DFT results

compound; symmetry; system; functional; result
Ti2Sn2PtS10; P-3m1; on the lattice of Zr2Sn2PtS10; rVV10; lowest optical phonon at the zone centre (negative if imaginary) -87.26 cm⁻¹
BaCuInSe3; No. 63; -; r²SCAN+rVV10 shifted to the HSE06 gap; "calculated onset above band gap 0.10 eV; onset of direct absorption at 10 per μm 2.05 eV; direct absorption at 589 nm 13 per μm; efficiency of an ideal solar cell 0.5 μm thick by direct absorption 26.3 %"
Sn4SeS5; No. 12; T/K = 300; r²SCAN+rVV10; "cubic forces at classical thermal displacements percent of harmonic 22; four phonon percent of heat carrying phonons scattering 7; tunnelling percent of conductivity 13"
Rb2Ni3S4; No. 69; T/K = 300; r2SCAN meta-GGA; "lattice thermal conductivity within one 100 nm grain (a) 3.8 W/(m K); lattice thermal conductivity within one 100 nm grain (b) 3.4 W/(m K); lattice thermal conductivity within one 100 nm grain (c) 0.44 W/(m K)"
Ni4Cu(110) surface; No. 87; 7.8 Å thick; HSE06 hybrid DFT; calculated band gap 0.00 eV
BaCu2P2S6; P-1; electrons; r²SCAN+SOC; "Seebeck coefficient at 600 K (doping 1e+18 per cm³) -665 μV/K; Seebeck coefficient at 600 K (doping 1e+19 per cm³) -467 μV/K; Seebeck coefficient at 600 K (doping 1e+20 per cm³) -273 μV/K; Seebeck coefficient at 600 K (doping 1e+21 per cm³) -99 μV/K"
Na2Pt3P(110) surface; No. 212; -; RPBE; adsorption energy of OH by RPBE -0.84 eV
Pm-3m NdHg(110) on P4/mmm MnAl(201); -; -; r²SCAN+rVV10; "work of separation 2.26 J/m²; shortest distance across 2.72 Å; contact potential -0.981 eV"